DFT results

[MACE-MPA-0 (machine-learned potential)] scandium aluminate (R3c): volume of the conventional unit cell (hexagonal axes) = 300.6 Å³, number of atoms in the cell = 30
[TM] BaZnGa₃ (I-4m2): conventional cell volume (10 atoms) = 211.6 Å³, volume per atom = 21.16 Å³
[r2SCAN meta-GGA] V5Au (Cmmm): conventional cell volume = 168.7 Å³, number of formula units Z = 2
[r²SCAN+rVV10] gallium(I) sulfide (P-3m1): volume of the conventional unit cell = 55.08 Å³, number of formula units Z = 1
[r2SCAN meta-GGA] Ca₂IrH₅ (I4mm): volume of the unit cell = 188.7 Å³, number of formula units Z = 2
[r2SCAN meta-GGA] calcite-type aluminum orthoborate: unit cell volume (hexagonal axes) = 237.0 Å³, number of formula units Z = 6
[SevenNet-0+D3(BJ) (machine-learned potential)] Hf2ZrSnTi4O16 (C2) (remark: doubtful: it relaxed to a cell whose proportions differ from the given one's by over 8%): conventional cell volume (Z = 2) = 509.3 Å³
[PET-OMat-S+D3(BJ) (machine-learned potential)] In₂Ga₃AsSb₄ (R3m): volume of the unit cell (hexagonal axes) = 899.1 Å³, number of formula units Z = 3
[vdW-DF3-opt2] CaPtO3 (Cmcm): unit-cell volume = 229.0 Å³, number of formula units Z = 4, volume per atom = 11.45 Å³
[EAM (force field)] hexagonal Mg2Ni (P6222) (remark: doubtful: it relaxed to a cell whose proportions differ from the given one's by over 8%): unit cell volume = 345.5 Å³, number of atoms in the cell = 18, volume per atom = 19.19 Å³
[GGA-PBE] BiU2N2 (I4/mmm): conventional cell volume = 192.0 Å³, number of formula units Z = 2
[r2SCAN meta-GGA] Ca₂AgAu₃Ge₄ (P-4m2): volume of the unit cell = 205.5 Å³, number of atoms in the cell = 10, volume per atom = 20.55 Å³
[r2SCAN meta-GGA] UCoGe (Pnma): conventional cell volume = 211.7 Å³, number of formula units Z = 4
[r2SCAN meta-GGA] tetragonal SrCuO₂: unit cell volume = 52.94 Å³, number of formula units Z = 1
[revPBE+D3] RbTbSe2 (R-3m): volume of the conventional unit cell (hexagonal axes) = 359.8 Å³, number of formula units Z = 3
[r2SCAN meta-GGA] CaMgGe₂O₆ (C2/c): cell volume = 474.8 Å³, number of formula units Z = 4, volume per atom = 11.87 Å³
[PET-MAD-S 1.6 (machine-learned potential)] La₂In₃Ge (Pmm2): unit cell volume = 163.7 Å³, number of formula units Z = 1
[r²SCAN+U] Co₂ScSbO₆ (R3): volume of the unit cell (hexagonal axes, 30 atoms) = 333.6 Å³
[r²SCAN+U] MnFeVSb₂(PO₄)₆ (P1): unit cell volume (35 atoms) = 444.5 Å³
[r2SCAN meta-GGA] Ca₃La₂Pb₃ (P6₃/mcm): unit cell volume = 561.1 Å³, number of formula units Z = 2, volume per atom = 35.07 Å³
[HSEsol] SrCuF4 (I4/mcm): conventional cell volume (Z = 4) = 331.3 Å³
[r2SCAN meta-GGA] C49 zirconium disilicide: unit cell volume (Z = 4) = 201.0 Å³
[MACE-MPA-0+D3(BJ) (machine-learned potential)] Zn₃Tl₃Al₂GaO₁₂ (Cm): unit cell volume (Z = 2) = 512.9 Å³
[DFT-LDA] PbSi5C5Sn (P3m1): unit cell volume = 158.3 Å³, number of atoms in the cell = 12
[GGA-PBEsol] Li₂KICl₂ (I-42m): unit cell volume = 624.3 Å³, number of atoms in the cell = 24
[r²SCAN+D3(BJ)] ordered GaSe₀.₅S₀.₅ (Cm): unit cell volume (8 atoms) = 185.9 Å³
[GGA-PBE] ErCr₂B₆ (Immm): unit cell volume (18 atoms) = 163.6 Å³, volume per atom = 9.090 Å³
[SOGGA] beta-Ta2H (C222): volume of the conventional unit cell = 75.73 Å³, number of formula units Z = 2
[r2SCAN meta-GGA] CsCl-type CoZr (remark: not the ground state): unit cell volume = 33.06 Å³, number of atoms in the cell = 2
[MACE-MPA-0 (machine-learned potential)] In2MnHgF6 (Fm-3m): conventional cell volume (Z = 4) = 717.4 Å³, volume per atom = 17.93 Å³
[SevenNet-0 (machine-learned potential)] A15 Ti₃Hg (Pm-3n): cell volume V = 140.1 Å³, number of formula units Z = 2
[GGA-PBE] tetragonal barium titanate (P4mm): conventional cell volume = 67.14 Å³, number of formula units Z = 1